Q: What does r²SCAN give for Al7BN8 (Cm)?
A: The high-frequency dielectric constant ε∞ (r2SCAN) is 4.34.

Q: What does r²SCAN give for F3RbSn (#62)?
A: The high-frequency dielectric constant ε∞ (r2SCAN) is 2.69.

Task: estimate the r²SCAN result for H8K2Zn3 (#100).
Answer: high-frequency dielectric constant ε∞ (r2SCAN) 3.61

Q: What does r²SCAN give for O3RaTi (#99)?
A: The high-frequency dielectric constant ε∞ (r2SCAN) is 5.18.

Q: What does r²SCAN give for O8TiZr3 (#215)?
A: The high-frequency dielectric constant ε∞ (r2SCAN) is 5.32.

Task: estimate the r²SCAN result for BNbO4 (#141).
Answer: high-frequency dielectric constant ε∞ (r2SCAN) 5.46

Task: estimate the r²SCAN result for O12Sc6W (#148).
Answer: high-frequency dielectric constant ε∞ (r2SCAN) 4.82

Task: estimate the r²SCAN result for rock-salt MgSe (Fm-3m).
Answer: high-frequency dielectric constant ε∞ (r2SCAN) 5.76
In experiments on it, the electronic permittivity is 5.9 (rock salt).

Task: estimate the r²SCAN result for Ag4BeMgSe8Si2 (#81).
Answer: high-frequency dielectric constant ε∞ (r2SCAN) 6.50